DFT results

Sr2MgReO6 in C2/m, monoclinic
functional: r2SCAN
optical dielectric constant (real part, 633 nm): 4.2
imaginary dielectric function ε2(633 nm): 0.04

cubic Zr3N4, N_i center
functional: DD-RSH-CAM
(1+/1-) charge transition level above the VBM: 0.58 eV
(1+/1-) charge transition level below the CBM: 0.86 eV

Ta2PdSb3 in P-4m2
functional: r2SCAN
lowest Γ-point phonon frequency excluding acoustic modes (imaginary reported as negative): 75.65 1/cm

Mn2CuAu9 in P4/mmm
functional: r2SCAN
electric field gradient Vzz at Mn: 0.08 ×10²¹ V/m²
modulus of the manganese nuclear quadrupole coupling e²Qq/h: 0.624 MHz
highest Mn NQR frequency: 0.186 MHz

C20H14BN in P21
functional: r2SCAN+rVV10
energy above hull (E_hull): 192 meV atom⁻¹
E_coh: 5.51 eV per atom
mass density: 1.39 g cm⁻³

VWRh6 in P-6m2, hexagonal
functional: r2SCAN
small-sphere absorption in water over the 400–700 nm range: 5.2 μm²/μm³
small-sphere absorption in water over the 700–1350 nm range: 2.3 μm²/μm³

Na3NiSc2O6 in C2/m, monoclinic
functional: r2SCAN+U
electron DOS mass mde: 15 m_e
Nc at 300 K: 1.4e+21 cm^-3
energy difference from the first conduction band to the next with the same spin: 1.73 eV
effective mass of a hole (m*h): 12 m_e
density of states effective mass of holes: 15 m_e
effective density of states at the valence band edge at 300 K: 1.5e+21 cm^-3

InAsS4 in I-4, electrons
functional: r2SCAN+SOC
peak thermoelectric power factor per relaxation time at 300 K: 3.7 ×10¹⁰ W/(m K² s)
peak thermoelectric power factor per relaxation time at 600 K: 9.6 ×10¹⁰ W/(m K² s)
peak thermoelectric power factor per relaxation time at 900 K: 17 ×10¹⁰ W/(m K² s)

Co4IrS8 in C2/m, monoclinic
functional: r2SCAN
heat of formation: -0.44 eV per atom

SrSn(001) deposited on NiSi3P4(101)
functional: r2SCAN+rVV10 with HSE06 band edges
remark: this method failed a lab check: a barrier's change between two metals on one substrate
n-SBH: 0.597 eV
p-SBH: 0.315 eV

LaAs2P3 in P21/m, holes
functional: HSE06+SOC
peak thermoelectric power factor per relaxation time at 300 K: 8.9 ×10¹⁰ W/(m K² s)
peak thermoelectric power factor per relaxation time at 600 K: 20 ×10¹⁰ W/(m K² s)
peak thermoelectric power factor per relaxation time at 900 K: 29 ×10¹⁰ W/(m K² s)

Na2AuGaF6 in C2/m, monoclinic, +1% biaxial strain in the (100) plane, other dimensions held
functional: HSE06+BSE
EB of the lowest-lying direct exciton: 3.184 eV

Na4Sc3AlS8 in R-3m, rhombohedral
functional: r2SCAN
hole effective mass in the ab plane: 0.54 m_e
hole effective mass along c: 7.0 m_e

WBe22 in Fd-3m, cubic
functional: r2SCAN
interband ε2 at 0.5 eV: 45
interband ε2 at 0.75 eV: 33
interband ε2 at 1 eV: 28
interband ε2 at 1.25 eV: 30
interband ε2 at 1.5 eV: 31
interband ε2 at 2 eV: 31

MgCdSn2As4 in I-4, tetragonal
functional: r2SCAN+rVV10 shifted to the HSE06 gap
long-wavelength refractive index: 3.32
ε∞: 11.0
index of refraction at 589 nm: 4.17
long-wavelength Δn: 0.032
birefringence at 589 nm: 0.194
energy at which direct absorption first reaches 1 per micrometre: 0.94 eV

Ga4PAs2Sb in I-4, tetragonal
functional: r2SCAN+rVV10
heat of formation: -0.37 eV per atom